{"formula": "Cs2V3MoF12", "sg": "No. 166", "xc": "r2SCAN+U", "mean Bader basin volume (Cs) [Å³]": 39.5, "mean Bader basin volume (V) [Å³]": 9.2, "mean Bader basin volume (Mo) [Å³]": 12.8, "mean Bader basin volume (F) [Å³]": 15.1}
{"formula": "La3Rh4Si4", "sg": "No. 71", "xc": "r2SCAN", "mean Bader basin volume (La) [Å³]": 20.8, "mean Bader basin volume (Rh) [Å³]": 21.3, "mean Bader basin volume (Si) [Å³]": 16.9}
{"formula": "CeEuP2", "sg": "No. 166", "xc": "r2SCAN+rVV10", "mean Bader basin volume (Ce) [Å³]": 20.0, "mean Bader basin volume (Eu) [Å³]": 19.5, "mean Bader basin volume (P) [Å³]": 30.4}
{"formula": "La3CeO4Se3", "sg": "No. 38", "xc": "r2SCAN", "mean Bader basin volume (La) [Å³]": 20.0, "mean Bader basin volume (Ce) [Å³]": 18.6, "mean Bader basin volume (O) [Å³]": 14.4, "mean Bader basin volume (Se) [Å³]": 31.4}
{"formula": "MgAgAl3", "sg": "P-1", "xc": "r2SCAN", "mean Bader basin volume (Mg) [Å³]": 6.8, "mean Bader basin volume (Ag) [Å³]": 25.4, "mean Bader basin volume (Al) [Å³]": 19.0}
{"formula": "Y2NiAl3", "sg": "P63/mmc", "xc": "r2SCAN", "mean Bader basin volume (Y) [Å³]": 16.4, "mean Bader basin volume (Ni) [Å³]": 22.1, "mean Bader basin volume (Al) [Å³]": 19.2}
{"formula": "V(C4O4)F·2H2O", "sg": "No. 14", "xc": "r2SCAN+U+rVV10", "mean Bader basin volume (V) [Å³]": 7.8, "mean Bader basin volume (H) [Å³]": 1.7, "mean Bader basin volume (C) [Å³]": 7.7, "mean Bader basin volume (O) [Å³]": 16.6, "mean Bader basin volume (F) [Å³]": 14.1}
{"formula": "BaAlSi2", "sg": "No. 62", "xc": "r2SCAN", "mean Bader basin volume (Ba) [Å³]": 27.4, "mean Bader basin volume (Al) [Å³]": 9.3, "mean Bader basin volume (Si) [Å³]": 29.5}